[Boltzmann equation in r²SCAN, with Na's mass set to 107.9] sodium zinc orthosilicate (Na2ZnSiO4) (Pc), temperature: 300, mass of: Na, mass: 107.9: mean lattice thermal conductivity at 300 K by the Boltzmann equation in r2SCAN, with one element's mass changed = 3.52 W/(m K), lattice thermal conductivity in its best direction at 300 K by the Boltzmann equation in r2SCAN, with one element's mass changed = 4.48 W/(m K), lattice thermal conductivity in its worst direction at 300 K by the Boltzmann equation in r2SCAN, with one element's mass changed = 2.75 W/(m K), ratio of the best direction's lattice thermal conductivity to the worst's at 300 K by the Boltzmann equation in r2SCAN, with one element's mass changed = 1.63, mean lattice thermal conductivity with one isotope of each element at 300 K by the Boltzmann equation in r2SCAN, with one element's mass changed = 3.53 W/(m K), mean width of the phonons, as a share of their frequency, at 300 K by the Boltzmann equation in r2SCAN, with one element's mass changed = 3.23 %